{"formula": "Ca5Sr4Ba3", "sg": "P-1, triclinic", "xc": "r2SCAN", "energy above the convex hull [meV atom⁻¹]": 60, "atomization energy per atom [eV per atom]": 1.93, "Fermi-level density of states [per eV per atom]": 1.00, "unrenormalized Sommerfeld coefficient γ_0 [mJ/(mol K²)]": 28.3, "mass per unit volume [g/cm^3]": 2.47}
{"formula": "Pt2Co2V", "sg": "Cmcm, orthorhombic", "xc": "r2SCAN", "energy above the convex hull [meV atom⁻¹]": 57, "atomization energy per atom [eV per atom]": 5.41, "Fermi-level density of states [per eV per atom]": 0.63, "unrenormalized Sommerfeld coefficient γ_0 [mJ/(mol K²)]": 7.45, "mass per unit volume [g/cm^3]": 14.07, "E_form (SOC) [eV per atom]": -0.306}
{"formula": "Si3MoRu2", "sg": "P4/mmm, tetragonal", "xc": "PBEsol+DMFT", "electronic specific heat coefficient [mJ/(mol K²)]": 7.410}
{"formula": "In6Ho11Si4", "sg": "I4/mmm, tetragonal", "xc": "r2SCAN", "energy above the convex hull [meV atom⁻¹]": 0.0, "Fermi-level density of states [per eV per atom]": 0.45, "unrenormalized Sommerfeld coefficient γ_0 [mJ/(mol K²)]": 22.1, "mass per unit volume [g/cm^3]": 8.34}
{"formula": "Nb5Ru4Si4", "sg": "I4/m", "xc": "r2SCAN", "energy above the convex hull [meV atom⁻¹]": 56, "atomization energy per atom [eV per atom]": 6.48, "Fermi-level density of states [per eV per atom]": 0.44, "unrenormalized Sommerfeld coefficient γ_0 [mJ/(mol K²)]": 13.7, "mass per unit volume [g/cm^3]": 8.30}
{"formula": "Ru2TaMg", "sg": "P4/mmm, tetragonal", "xc": "r2SCAN", "energy above the convex hull [meV atom⁻¹]": 0.0, "atomization energy per atom [eV per atom]": 5.96, "Fermi-level density of states [per eV per atom]": 0.49, "unrenormalized Sommerfeld coefficient γ_0 [mJ/(mol K²)]": 4.68, "mass per unit volume [g/cm^3]": 11.05, "E_form (SOC) [eV per atom]": -0.400}
{"formula": "Ca17Mg11Al", "sg": "Cm", "xc": "r2SCAN", "energy above the convex hull [meV atom⁻¹]": 59, "atomization energy per atom [eV per atom]": 2.03, "Fermi-level density of states [per eV per atom]": 0.75, "unrenormalized Sommerfeld coefficient γ_0 [mJ/(mol K²)]": 51.3, "mass per unit volume [g/cm^3]": 1.69}
{"formula": "AlNi4Zr2Sb", "sg": "C2/m, monoclinic", "xc": "PBEsol+DMFT", "electronic specific heat coefficient [mJ/(mol K²)]": 12.544}
{"formula": "Sn3GaZr5", "sg": "P63/mcm, hexagonal", "xc": "r2SCAN", "S_vib(50 K) [J/(mol K)]": 29.7, "S_vib(100 K) [J/(mol K)]": 107.1, "S_vib(200 K) [J/(mol K)]": 232.2, "S_vib(298 K) [J/(mol K)]": 315.9, "S_vib(600 K) [J/(mol K)]": 468.9, "S_vib(1000 K) [J/(mol K)]": 582.3}
{"formula": "HgRh3La2", "sg": "R-3m, rhombohedral", "xc": "PBEsol+DMFT", "electronic specific heat coefficient [mJ/(mol K²)]": 12.534}
{"formula": "Nb4Ta2C3P3", "sg": "C2/c, monoclinic", "xc": "r2SCAN", "energy above the convex hull [meV atom⁻¹]": 31, "atomization energy per atom [eV per atom]": 7.10, "Fermi-level density of states [per eV per atom]": 0.32, "unrenormalized Sommerfeld coefficient γ_0 [mJ/(mol K²)]": 9.0, "mass per unit volume [g/cm^3]": 8.77, "E_form (SOC) [eV per atom]": -0.873}
{"formula": "Mn4Sm8Ba5O21", "sg": "I4/m, tetragonal", "xc": "r²SCAN+U", "isochoric heat capacity C_V at T = 50 K [J/(mol K)]": 186, "isochoric heat capacity C_V at T = 100 K [J/(mol K)]": 426, "isochoric heat capacity C_V at T = 200 K [J/(mol K)]": 699, "isochoric heat capacity C_V at T = 298 K [J/(mol K)]": 813, "isochoric heat capacity C_V at T = 600 K [J/(mol K)]": 908, "isochoric heat capacity C_V at T = 1000 K [J/(mol K)]": 935}
{"formula": "DySBr", "sg": "Pmmn, orthorhombic", "xc": "r²SCAN+rVV10", "S_vib(50 K) [J/(mol K)]": 19.2, "S_vib(100 K) [J/(mol K)]": 46.8, "S_vib(200 K) [J/(mol K)]": 87.9, "S_vib(298 K) [J/(mol K)]": 115.2, "S_vib(600 K) [J/(mol K)]": 165.9, "S_vib(1000 K) [J/(mol K)]": 204.0}
{"formula": "Pt8Y2P", "sg": "Amm2, orthorhombic", "xc": "r2SCAN", "energy above the convex hull [meV atom⁻¹]": 0.0, "atomization energy per atom [eV per atom]": 6.14, "Fermi-level density of states [per eV per atom]": 0.38, "unrenormalized Sommerfeld coefficient γ_0 [mJ/(mol K²)]": 9.8, "mass per unit volume [g/cm^3]": 14.94, "E_form (SOC) [eV per atom]": -0.917}
{"formula": "Y2Pd5Au", "sg": "Pbam", "xc": "r2SCAN", "energy above the convex hull [meV atom⁻¹]": 0.0, "atomization energy per atom [eV per atom]": 4.93, "Fermi-level density of states [per eV per atom]": 0.18, "unrenormalized Sommerfeld coefficient γ_0 [mJ/(mol K²)]": 3.36, "mass per unit volume [g/cm^3]": 10.8, "E_form (SOC) [eV per atom]": -0.908}
{"formula": "Pd2Mg5Ca", "sg": "Immm, orthorhombic", "xc": "r2SCAN", "energy above the convex hull [meV atom⁻¹]": 40, "atomization energy per atom [eV per atom]": 2.76, "Fermi-level density of states [per eV per atom]": 0.50, "unrenormalized Sommerfeld coefficient γ_0 [mJ/(mol K²)]": 9.44, "mass per unit volume [g/cm^3]": 3.55}